Computed values

With r2SCAN meta-GGA, we obtain for PuCaO4 (space group R-3m) a first-neighbor distance r(Pu–O) of 1.94 Å and a first-neighbor distance r(Ca–O) of 2.39 Å.
Calculations on Zn4Ag3Ca2 (space group Fmmm) with r2SCAN meta-GGA yield a DOS at EF of 0.41 per eV per atom.
With GGA-PBEsol, we obtain for MnZr3O (space group Pm-3m) (-3% uniaxial deformation along [110]) a frequency of the lowest Γ-point optical mode (negative values denote imaginary frequencies) of 124.5 1/cm.
With r2SCAN meta-GGA, we obtain for SrZn2GaSi (space group I4mm) a lightness (L*) of 75, a CIELAB a* of 1, a b* (CIELAB color) of -4 and a C* of 4.
With r2SCAN meta-GGA, we obtain for the phosphorus–fluorine complex (P(Si)–F(i)) in zinc-blende Si0.5Ge0.5 (long-range-ordered alloy) (remark: P_Si–F_i(+2) can rearrange into a lower defect) a trap level Et − Ev (2+/0) of -0.16 eV.
Calculations on a neutral chlorine-site vacancy (V(Cl)) in tetragonal yttrium oxychloride (24-atom cell, chemical potentials of the pure elements) with r2SCAN meta-GGA yield an E_f of 4.48 eV.
Calculations on a TaO2 (100)/CaZnF4 (112) stack with r²SCAN+rVV10 yield a shortest interatomic distance across the interface of 1.86 Å and an interfacial dipole energy of 0.95 eV.
Calculations on the hafnium–hydrogen complex (Hf(La)–H(i)) in hexagonal lanthanum oxide with HSE06 hybrid DFT (remark: a level of Hf_La–H_i(-1) may be missing; a level of Hf_La(0) may be missing) yield a binding energy ((Hf(La)-H(i)) (q = -1) from Hf(La) (q = 0) + H(i) (q = -1), positive if bound) of 0.23 eV.